Crystal  Space group  Method  Remark  Result
Sn₃Si  No. 44  DFT (PBEsol)  -  unit cell volume 491.1 Å³; number of formula units Z 4
BaPb(BO₃)₂  No. 148  r2SCAN meta-GGA  -  unit cell volume (hexagonal axes) 411.9 Å³; number of atoms in the cell 30
rutile CrO₂  -  MACE-MPA-0 (machine-learned potential)  -  unit cell volume (Z = 2) 60.44 Å³
Bi2CoFeO6  Cm  HSE06 hybrid DFT  -  unit cell volume (20 atoms) 268.8 Å³
CdGeCS  Pmm2  DFT (PBE)  -  unit cell volume (Z = 1) 74.09 Å³
ZrTiSi2O8  Pm  DFT (PBEsol)  -  unit cell volume 226.1 Å³; number of atoms in the cell 12; volume per atom 18.84 Å³
Mo3Au2N2  P63/mmc  r2SCAN meta-GGA  -  unit cell volume (Z = 2) 181.2 Å³; volume per atom 12.94 Å³
Ca₄PoSe₃  No. 166  r2SCAN meta-GGA  -  unit cell volume (hexagonal axes) 675.6 Å³; number of atoms in the cell 24
Al₂BN₂As  No. 156  r2SCAN-L  -  unit cell volume (12 atoms) 148.5 Å³
Mg₅Pd₂AuIn₂  No. 127  r2SCAN meta-GGA  -  unit cell volume (Z = 2) 393.4 Å³
L12 ScAl₃  -  DFT (PBE)  -  unit cell volume (4 atoms) 69.24 Å³
GaSe  No. 194  DFT (PBE)  -  unit cell volume (4 atoms) 86.03 Å³
AuInTe₂  No. 121  r2SCAN+rVV10  -  unit cell volume 533.8 Å³; number of atoms in the cell 16
WMoN₂  No. 164  MACE-MPA-0 (machine-learned potential)  -  unit cell volume 39.82 Å³; number of formula units Z 1
Ru  No. 166  rev-vdW-DF2  -  unit cell volume (hexagonal axes, 9 atoms) 123.0 Å³
Rb₂TlLuF₆  No. 7  HSE06 hybrid DFT  -  unit cell volume 421.0 Å³; number of atoms in the cell 20; volume per atom 21.05 Å³
CdZnSe₂  No. 115  Stillinger-Weber (force field)  -  unit cell volume 100.4 Å³; number of atoms in the cell 4; volume per atom 25.11 Å³
TaWV2C4  P2/m  OFR2  -  unit cell volume 78.89 Å³; number of atoms in the cell 8; volume per atom 9.862 Å³
CsCl-type CsBr  No. 221  vdW-DF-cx  -  unit cell volume (2 atoms) 76.90 Å³
HfInN₂  No. 123  vdW-DF2  -  unit cell volume (4 atoms) 54.19 Å³
La₇YO₁₂  No. 6  r2SCAN meta-GGA  -  unit cell volume (Z = 1) 309.1 Å³
SrCaBrCl₃  No. 160  DFT (PBE)  -  unit cell volume (hexagonal axes) 518.2 Å³; number of atoms in the cell 18
LaNb₂Ir₂  No. 69  OFR2  -  unit cell volume (20 atoms) 417.6 Å³; volume per atom 20.88 Å³
CdZn₃O₄  No. 156  DFT (PBE)  -  unit cell volume 106.9 Å³; number of atoms in the cell 8
MgBr₂  No. 72  HSE06+D3  -  unit cell volume (12 atoms) 365.9 Å³
MoIn₃₂Sn₁₅Te₁₆  No. 81  r2SCAN+rVV10  -  unit cell volume (64 atoms) 2294 Å³
SnSi₂  No. 74  PET-MAD-S 1.6 (machine-learned potential)  -  unit cell volume (12 atoms) 291.6 Å³; volume per atom 24.30 Å³
Y₃ZrP₄  No. 166  r2SCAN meta-GGA  -  unit cell volume (hexagonal axes, 24 atoms) 518.6 Å³
BaSrSc₂Te₆  No. 8  MACE-MPA-0+D3(BJ) (machine-learned potential)  doubtful: it relaxed to a cell whose proportions differ from the given one's by over 8%  unit cell volume 694.3 Å³; number of atoms in the cell 20
hcp Pd  P63/mmc  DFT (PBEsol)  -  unit cell volume (2 atoms) 29.36 Å³; volume per atom 14.68 Å³
IrRuRh3Pt2  Cm  vdW-DF-cx  -  unit cell volume (14 atoms) 196.8 Å³
Mg2ZnO3  P-6m2  DFT (PBEsol)  -  unit cell volume (Z = 2) 135.4 Å³; volume per atom 11.28 Å³